Computed values

compound  space group  case  theory  result
Sr2Ni(SeO3)3  P-1  at 300 K  r2SCAN+U  cutoff frequency for 50% of the phonon heat transport 39 cm^-1; cutoff frequency for 90% of the phonon heat transport 119 cm^-1
La6Pt2In  C2/m  -  r2SCAN meta-GGA  real permittivity ε′ at 633 nm -5.5; imaginary part of the dielectric constant at a wavelength of 633 nm 23
Ba2TeS  R-3m  -  r2SCAN+rVV10  Ba RMS displacement per axis at 0 K 0.041 Å; Te RMS displacement per axis at 0 K 0.042 Å; S RMS displacement per axis at 0 K 0.059 Å
ordered Cd$_{0.4}$Zn$_{0.6}$O  Pmn2$_1$, #31  -  r2SCAN meta-GGA  mean atomic volume 12.4 Å³/atom
Cs3CoBr5  I4/mcm  (101) surface, ending in half a plane of Br over Br and Cs  r2SCAN+U+rVV10  displacement of surface bromine atoms away from the middle of the slab -0.17 Å
Al$_2$Zr$_5$Sb  I4/mcm, #140  -  r2SCAN meta-GGA  Zr 4d PDOS per atom integrated over occupied states 3.1; occupied Zr 4d band centre relative to E$_F$ -1.31 eV; Al 3p PDOS per atom integrated over occupied states 2.3; occupied Al 3p band centre relative to E$_F$ -1.88 eV; Sb 5s PDOS per atom integrated over occupied states 1.4; occupied Sb 5s band centre relative to E$_F$ -10.15 eV
Ni3Mo2N4  P2/m  -  r2SCAN meta-GGA  formation energy from the elements -0.26 eV per atom
Rb$_7$H$_5$S  Cmcm, #63  -  r2SCAN+rVV10  a-axis hole mass m$_h$,a 1.1 mₑ
NiZrC  P$\bar{6}$2m, #189  -  r2SCAN meta-GGA  single-crystal elastic constant C11 331 GPa; single-crystal elastic constant C12 197 GPa; single-crystal elastic constant C13 170 GPa; single-crystal elastic constant C33 388 GPa; single-crystal elastic constant C44 122 GPa
RhMnTiGe  F$\bar{4}$3m, #216  -  DFT-LDA  min. optical phonon freq. at Γ (imag. as negative) 221.3 cm^-1
Ga$_4$Cu$_4$Ca$_3$(100) surface  I$\bar{4}$3m, #217  11.2 Å film  r2SCAN meta-GGA  avg. NN distance r$_{NN}$ 2.548 Å; slab thickness between the outermost nuclei 10.18 Å; separation of the closest pair of atoms 2.309 Å
kyanite-type Al$_2$GeO$_5$  -  at 600 K  r2SCAN meta-GGA  cutoff frequency for 50% of the phonon heat transport 96 cm^-1; cutoff frequency for 90% of the phonon heat transport 202 cm^-1
Fe2Pd3Cu  P4/mmm  -  r2SCAN+rVV10  formation energy from the elements -0.13 eV per atom
La2ZnIrO6  P21/c  (11-3) surface  r2SCAN meta-GGA  surface ionization energy 4.51 eV
WCuS$_4$  P2/c, #13  at 4 GPa  HISS+SOC  calculated energy gap 0.00 eV
Pnma SrSnO$_3$ (001) grown on F$\bar{4}$3m YPtSb (110)  -  -  r2SCAN+rVV10  work of separation (WoS) 2.04 J m-2; minimum atom–atom distance between film and substrate 2.05 Å; dipole potential step across the interface 0.58 eV